| Compound | Space group | Theory | Frohlich parameter (hole) | Electron Fröhlich coupling constant |
|---|---|---|---|---|
| otavite (CdCO3) | R-3c | r2SCAN | 6.1 | 3.5 |
| rhombohedral Al4C3 | - | r2SCAN | 1.2 | 0.61 |